DFT results

| crystal | symmetry | theory | DOS effective mass md* of the conduction band [m₀] | effective conduction band density of states (300 K) [cm⁻³] | energy distance to the next-lowest conduction band with the same spin orientation [eV] | mh [m₀] | density of states effective mass of holes [m₀] | effective DOS Nv (T = 300 K) [cm⁻³] |
|---|---|---|---|---|---|---|---|---|
| CdCuF4 | I4/mcm | r2SCAN meta-GGA | 33 | 4.8e+21 | 0.00 | 37 | 18 | 1.9e+21 |